orthorhombic Pb$_2$Hf (Cmcm); DFT (LDA); volume 23.9 Å³ per atom